First-principles data

B8 AlAs
functional: r2SCAN meta-GGA
unit cell volume: 72.33 Å³
number of atoms in the cell: 4